Simulation summary

r²SCAN run on CaCu3O4 (space group Pm-3n, #223) finished: volume per atom = 10.7 A^3/atom
LDA run on LaAuAs (space group P63/mmc) finished: volume per atom = 22.6 A^3/atom